{"compound": "Zn₂MnO₄", "space_group": "P4₃22", "method": "r2SCAN+U", "u_rms,∥c(Zn, 298 K) [Å]": 0.077, "Zn RMS displacement ⊥ c at 298 K [Å]": 0.075, "u_rms,∥c(Mn, 298 K) [Å]": 0.057, "Mn RMS displacement ⊥ c at 298 K [Å]": 0.057, "u_rms,∥c(O, 298 K) [Å]": 0.073, "O RMS displacement ⊥ c at 298 K [Å]": 0.071}